Calculated properties

## orthorhombic RbBaCO₃F (#44)
DFT-r2SCAN results
unit cell volume (Z = 4): 523.6 Å³

## tetragonal GaZn₂LiS₄ (#121)
DFT-r2SCAN results
unit cell volume (16 atoms): 314.7 Å³

## Sc3TiPd12 (P-3m1)
DFT-HSE06 results
unit cell volume: 248.3 Å³
number of atoms in the cell: 16

## ZrTiO4 (F-43m)
DFT-r2SCAN results
unit cell volume: 653.9 Å³
number of atoms in the cell: 24

## trigonal La₃P₂S (#164)
DFT-HSE06 results
unit cell volume: 161.0 Å³
number of formula units Z: 1
volume per atom: 26.83 Å³

## rhombohedral ordered Sn₀.₂Ge₀.₈Se (#160)
rSCAN results
remark: doubtful: it relaxed to a cell whose proportions differ from the given one's by over 8%
unit cell volume (hexagonal axes): 738.7 Å³
number of atoms in the cell: 30

## hexagonal ScLaO₃ (#187)
PET-OMat-S+D3(BJ) (machine-learned potential) results
unit cell volume: 92.81 Å³
number of formula units Z: 1

## hexagonal AgCu₇ (#187)
DFT-r2SCAN results
unit cell volume: 98.27 Å³
number of atoms in the cell: 8